- Zr<sub>6</sub>Ge<sub>2</sub>N (P-31m, no. 162): HSE06 unit cell volume (9 atoms) 182.9 Å³
- Co6Zn3Si2Ge (Cmmm): r2SCAN unit cell volume (24 atoms) 264.5 Å³